Simulation summary

Task: estimate the MS2 result for A15 V₃Si.
Answer: cell parameter a 4.673 Å
When it is measured, a = 4.722 Å (A15, with 0.25% Fe, Mn).

Q: What does r²SCAN give for hexagonal NiMnGe (space group P6₃/mmc)?
A: The 400–700 nm absorption cross section per volume of a sphere in water in the small-particle limit is 13 μm²/μm³ and the 700–1350 nm absorption cross section per volume of a sphere in water in the small-particle limit is 4.8 μm²/μm³.

Q: What does r²SCAN give for V₂PTe₂ (space group R3̄m)?
A: The Weiss temperature θ_W is -156 K.

Task: estimate the r²SCAN+rVV10 result for Sn₃Sb₈ (space group R3̄m).
Answer: modulus of rigidity (G) 27.7 GPa, Young's modulus 68.1 GPa, Poisson's ratio σ 0.23, volumetric mass density 6.77 g/cm^3, bulk modulus under hydrostatic loading 40.7 GPa and universal elastic anisotropy (A_U) 2.4

Q: What does r²SCAN give for V₂Eu₃O₈ (space group C2)?
A: The VB1–VB2 splitting in the spin channel of the VBM is 0.00 eV.

Task: estimate the HSE06+D3 result for PbCdCs₂ (space group Cmcm).
Answer: calculated minimum direct energy gap 0.46 eV, calculated E_g^SOC 0.41 eV, volumetric mass density 5.53 g/cm^3 and energy relative to competing phases -25 meV/atom

Q: What does r²SCAN+rVV10 give for cubic Rb₂O(111)/orthorhombic BaTiO₃(100)?
A: The work of separation per unit area is 1.66 J/m², the smallest cross-interface atomic separation is 1.72 Å and the dipole-induced potential shift at the interface is -3.14 eV.

Q: What does r²SCAN+rVV10 shifted to the HSE06 gap give for C₄H₃N₂O₃PZn (space group P2₁/c)?
A: The n_b(589 nm) is 1.66, the 589 nm refractive index for polarization 49° off the c-axis is 1.85 and the index of refraction at 589 nm along a principal axis tilted 20° from a is 1.90.